crystalline Sc3Hf on amorphous HfO2 with 2 O/nm² between them by r²SCAN (remark: a learned potential made the glass; this method failed its lab check) → effective work function (EWF) 3.458 eV
amorphous ZrO2–PdW interface by r²SCAN (remark: a learned potential made the glass; this method failed a lab check: effective work function on HfO₂) → effective work function (EWF) 4.26 eV
AlBe on amorphous HfO2 by r²SCAN (remark: a learned potential made the glass; this method failed a lab check: effective work function on HfO₂) → effective work function (EWF) 3.528 eV
crystalline Zr3HfN4 on amorphous HfO2 by r²SCAN (remark: a learned potential made the glass; this method failed its lab check) → effective work function (EWF) 3.479 eV
amorphous ZrO2–crystalline RhRu interface by r²SCAN (remark: a learned potential made the glass; this method failed its lab check) → effective work function (EWF) 4.776 eV
amorphous ZrO2–largely disordered AlTl interface, with 7 interfacial O atoms per nm² by r²SCAN (remark: a learned potential made the glass; this method failed its lab check) → effective work function (EWF) 3.640 eV
amorphous HfO2–crystalline W3TaN4 interface, with 4.5 interfacial O atoms per nm² by r²SCAN (remark: a learned potential made the glass; this method failed its lab check) → effective work function (EWF) 4.742 eV
amorphous HfO2–Ru3Ir interface by r²SCAN (remark: a learned potential made the glass; this method failed a lab check: effective work function on HfO₂) → effective work function (EWF) 4.456 eV
amorphous Al2O3–FeRu interface by r²SCAN (remark: a learned potential made the glass; this method failed a lab check: effective work function on HfO₂) → effective work function (EWF) 4.379 eV
amorphous HfO2–crystalline NbYC2 interface, with 2 interfacial O atoms per nm² by r²SCAN (remark: a learned potential made the glass; this method failed its lab check) → effective work function (EWF) 3.432 eV
amorphous Al2O3–CaPt interface by r²SCAN (remark: a learned potential made the glass; this method failed a lab check: effective work function on HfO₂) → effective work function (EWF) 3.41 eV
amorphous ZrO2–crystalline PdRe interface by r²SCAN (remark: a learned potential made the glass; this method failed its lab check) → effective work function (EWF) 4.364 eV
amorphous Al2O3–crystalline Mo3AlN4 interface, with 4.5 interfacial O atoms per nm² by r²SCAN (remark: a learned potential made the glass; this method failed its lab check) → effective work function (EWF) 5.138 eV
amorphous SiO2–Pt3Ba interface by r²SCAN (remark: a learned potential made the glass) → effective work function (EWF) 3.10 eV, workfunction of the detached gate metal 2.09 eV, unrelaxed W_sep 0.968 J/m^2
amorphous HfO2–AlCa interface by r²SCAN (remark: a learned potential made the glass; this method failed a lab check: effective work function on HfO₂) → effective work function (EWF) 3.17 eV